Calculated properties

According to r2SCAN meta-GGA, CoMnSi2 (P4/mmm, no. 123) has an interband ε2 (0.5 eV) of 15, an interband ε2 (0.75 eV) of 12, an interband ε2 (1 eV) of 19, an interband ε2 (1.25 eV) of 21, an interband ε2 (1.5 eV) of 21 and an interband ε2 (2 eV) of 19.

At the r2SCAN meta-GGA level, the (110) HgYb surface (Pm-3m, no. 221) (t_film = 10.4 Å) shows a surface energy of 0.86 J/m2.

According to r2SCAN+rVV10, the (0001) Bi2SrTe4 surface (R-3m, no. 166) (Te-terminated, with Bi beneath, from the bulk band edges) has a surface electron affinity of 4.43 eV.

At the HSE06 hybrid DFT level, Mn2CdCsBr8 (P-3, no. 147) shows a sizes of the largest moments within atomic spheres (Mn) of 4.26 μB.

At the HSE06 hybrid DFT level, CrYF6 (R-3, no. 148) (-3% (0001) biaxial strain) shows a lowest optical phonon at the zone centre (negative if imaginary) of 61.87 cm⁻¹.

According to r2SCAN with spin–orbit coupling, Ga2CuIr4Mn (P4/mmm, no. 123) has a magnetic anisotropy constant of 0.23 MJ/m³ and a magnetic anisotropy energy of 0.15 meV per magnetic atom.

According to r2SCAN meta-GGA, Cu2PSe3 (Imm2, no. 44) has a mean interband ε2 from 800 to 2500 nm of 7.3.

According to r2SCAN+rVV10, Rb4MgCr3Cl12 (Im-3) has a calculated band gap of 0.12 eV.